Calculated properties

| Crystal | Space group | Method | Result |
|---|---|---|---|
| Co8 Hf1 Mg3 | R3m | r²SCAN | Hf 5d partial density of states at the Fermi level per eV per Hf atom 0.57; Co 3d partial density of states at the Fermi level per eV per Co atom 1.01 |
| Rh | P63/mmc | r²SCAN | Rh 4d partial density of states at the Fermi level per eV per Rh atom 1.28 |
| Cs2 Cu2 Nb1 Te4 | C222 | r2SCAN+rVV10 | Cu 3d partial density of states at the Fermi level per eV per Cu atom 0.049; Nb 4d partial density of states at the Fermi level per eV per Nb atom 1.07; Te 5s partial density of states at the Fermi level per eV per Te atom 0.006; Te 5p partial density of states at the Fermi level per eV per Te atom 0.16 |
| As2 Ru3 Sc3 Si1 | P-62m | r²SCAN | Sc 3d partial density of states at the Fermi level per eV per Sc atom 0.16; Ru 4d partial density of states at the Fermi level per eV per Ru atom 0.48; Si 3p partial density of states at the Fermi level per eV per Si atom 0.12; As 4s partial density of states at the Fermi level per eV per As atom 0.005; As 4p partial density of states at the Fermi level per eV per As atom 0.048 |
| Au2 Ga3 Pd1 | Pmc21 | r²SCAN | Pd 4d partial density of states at the Fermi level per eV per Pd atom 0.13; Au 5d partial density of states at the Fermi level per eV per Au atom 0.062; Ga 4s partial density of states at the Fermi level per eV per Ga atom 0.068; Ga 4p partial density of states at the Fermi level per eV per Ga atom 0.22 |
| Am1 Np2 O6 | P-3m1 | r2SCAN+U | Np 6d partial density of states at the Fermi level per eV per Np atom 0.006; Np 5f partial density of states at the Fermi level per eV per Np atom 0.28; Am 6d partial density of states at the Fermi level per eV per Am atom 0.025; Am 5f partial density of states at the Fermi level per eV per Am atom 1.08; O 2p partial density of states at the Fermi level per eV per O atom 0.099 |
| Bi2 In1 Zr1 | P4/mmm | r2SCAN+rVV10 | Zr 4d partial density of states at the Fermi level per eV per Zr atom 0.76; In 5s partial density of states at the Fermi level per eV per In atom 0.070; In 5p partial density of states at the Fermi level per eV per In atom 0.23; Bi 6s partial density of states at the Fermi level per eV per Bi atom 0.043; Bi 6p partial density of states at the Fermi level per eV per Bi atom 0.26 |
| Sc4AsSe2S | P2/m | r²SCAN | Sc 3d partial density of states at the Fermi level per eV per Sc atom 0.85; As 4s partial density of states at the Fermi level per eV per As atom 0.004; As 4p partial density of states at the Fermi level per eV per As atom 0.060; Se 4p partial density of states at the Fermi level per eV per Se atom 0.072; S 3p partial density of states at the Fermi level per eV per S atom 0.035 |